r2SCAN+rVV10 predicts that In$_4$BiTe$_3$ [I4/mmm] has a width of the hyperbolic range of photon energy of 0.00 eV, a chroma C* of 7, a lightness L* of 78, a redness a* of -1, a yellowness b* of -7 and a least plasma energy over polarisations of 5.85 eV. r2SCAN+rVV10 predicts that GaV$_5$C$_2$ [P6$_3$/mmc] has a width of the hyperbolic range of photon energy of 0.00 eV, a chroma C* of 5, a lightness L* of 78, a redness a* of 1, a yellowness b* of 5 and a least plasma energy over polarisations of 1.02 eV. r2SCAN predicts that Bi$_2$O$_5$B [Cmc2$_1$] has a width of the hyperbolic range of photon energy of 0.46 eV, a chroma C* of 6, a lightness L* of 42, a redness a* of -6, a yellowness b* of -2 and a least plasma energy over polarisations of 1.18 eV. r2SCAN predicts that Sc2BiTe [R-3m] has a width of the hyperbolic range of photon energy of 0.00 eV, a chroma C* of 3, a lightness L* of 67, a redness a* of -1, a yellowness b* of -3 and a least plasma energy over polarisations of 3.99 eV. r2SCAN predicts that AlMg$_2$SiB$_4$ [P$\bar{6}$m2] has a width of the hyperbolic range of photon energy of 0.78 eV, a chroma C* of 12, a lightness L* of 82, a redness a* of 7, a yellowness b* of 9 and a least plasma energy over polarisations of 1.31 eV. r2SCAN+rVV10 predicts that Pd$_7$Se$_4$ [P2$_1$2$_1$2] has a width of the hyperbolic range of photon energy of 0.00 eV, a chroma C* of 7, a lightness L* of 78, a redness a* of -1, a yellowness b* of 7 and a least plasma energy over polarisations of 2.04 eV. r2SCAN gives Li5Ge3Sb [Amm2] a width of the hyperbolic range of photon energy of 1.00 eV, a chroma C* of 1, a lightness L* of 86, a redness a* of 0.00, a yellowness b* of -1 and a least plasma energy over polarisations of 2.75 eV. r2SCAN gives CuNdCsTe$_3$ [Cmc2$_1$] a width of the hyperbolic range of photon energy of 0.32 eV, a chroma C* of 10, a lightness L* of 54, a redness a* of 1, a yellowness b* of -10 and a least plasma energy over polarisations of 0.41 eV. r2SCAN predicts that SnMgCa [Pnma] has a width of the hyperbolic range of photon energy of 0.00 eV, a chroma C* of 5, a lightness L* of 81, a redness a* of -5, a yellowness b* of 0.0 and a share of sunlight that a flat surface absorbs of 48 %. r2SCAN+rVV10 gives B2 CoFe a width of the hyperbolic range of photon energy of 0.00 eV, a chroma C* of 2, a lightness L* of 76, a redness a* of 2, a yellowness b* of 1 and a least plasma energy over polarisations of 7.15 eV. r2SCAN gives BaMg2Cd4 [I4/mmm] a width of the hyperbolic range of photon energy of 0.00 eV, a chroma C* of 3, a lightness L* of 88, a redness a* of -1, a yellowness b* of 2 and a least plasma energy over polarisations of 4.39 eV.